MgZnHfO4 (Imma) was studied in r2SCAN, where its vibrational entropy (50 K) equals 8.4 J/(mol K), its vibrational entropy (100 K) equals 30.8 J/(mol K), its vibrational entropy (200 K) equals 84.0 J/(mol K), its vibrational entropy (298 K) equals 132.3 J/(mol K), its vibrational entropy (600 K) equals 237.3 J/(mol K) and its vibrational entropy (1000 K) equals 322.7 J/(mol K).

Within PBEsol+DMFT, CoPt3Ni3 (Cm) is found to have an electronic heat capacity coefficient γ of 99.40 mJ/(mol K²).